Q: What does HSE06 give for NdAlSi$_2$ (P-3m1)?
A: The volume of the conventional unit cell is 164.3 Å³ and the number of formula units Z is 2.

Task: estimate the HSE06 result for In3AlP2Sb2 (Pm).
Answer: volume of the conventional unit cell 226.9 Å³ and number of formula units Z 1

Q: What does r2SCAN+D3(BJ) give for 2H-WSSe?
A: The volume of the conventional unit cell (6 atoms) is 115.0 Å³ and the volume per atom is 19.17 Å³.

Task: estimate the PBEsol result for Sr$_2$CuCoO$_6$ (P4/mmm).
Answer: volume of the conventional unit cell 110.4 Å³, number of formula units Z 1 and volume per atom 11.04 Å³

Task: estimate the r2SCAN result for Zr$_5$Mn (Cmmm).
Answer: volume of the conventional unit cell 252.7 Å³, number of formula units Z 2 and volume per atom 21.06 Å³

Task: estimate the PBEsol result for HfMn2Hg3 (P4/mmm).
Answer: volume of the conventional unit cell (Z = 1) 107.7 Å³

Task: estimate the r2SCAN result for WMoRh$_2$ (Pmm2).
Answer: volume of the conventional unit cell 58.19 Å³, number of formula units Z 1 and volume per atom 14.55 Å³

Task: estimate the r2SCAN result for LiLa$_2$SbO$_6$ (P2$_1$/c).
Answer: volume of the conventional unit cell 257.4 Å³ and number of formula units Z 2